formula & space group & functional & result \\
\hline
CoYbFrSe3 & Cmcm & r2SCAN+rVV10 & Yb 5d electron count per atom (filled states) 2.0; Yb 4f electron count per atom (filled states) 13.4; band center ε_4f − E_F of occupied Yb states -1.32 eV; Co 3d electron count per atom (filled states) 7.4; band center ε_3d − E_F of occupied Co states -2.56 eV; Se 4p electron count per atom (filled states) 4.8 \\
Tl3Th & Pm-3m & DFT (r2SCAN) & Tl 6p electron count per atom (filled states) 1.7; band center ε_6p − E_F of occupied Tl states -2.69 eV \\
Sr2PdAl2 & C2/c & DFT (r2SCAN) & Pd 4d electron count per atom (filled states) 9.5; band center ε_4d − E_F of occupied Pd states -3.46 eV; Al 3p electron count per atom (filled states) 2.7; band center ε_3p − E_F of occupied Al states -1.91 eV \\
Yb2BaO4 & Pnma & DFT (r2SCAN) & O 2p electron count per atom (filled states) 5.0; band center ε_2p − E_VBM of occupied O states -2.37 eV \\